Tl2HgUS4 [P2/m] / r2SCAN+rVV10 / m*_DOS (electrons) 3.3 m_e / CB effective density of states at room temperature 1.5e+20 cm^-3 / ΔE to next CB 0.01 eV / effective mass of holes 1.3 m_e / density of states effective mass of holes 2.6 m_e / effective density of states at the valence band edge at room temperature 1.1e+20 cm^-3
LGSe [P4̄m2] / DFT-PBEsol / elastic modulus C33 55.27 GPa / elastic modulus C44 15.36 GPa / ν_VRH 0.322 / longitudinal acoustic velocity (polycrystalline average) 3.856 km/s / shear sound speed (polycrystalline) 1.976 km/s / θD from the mean sound velocity 232.5 K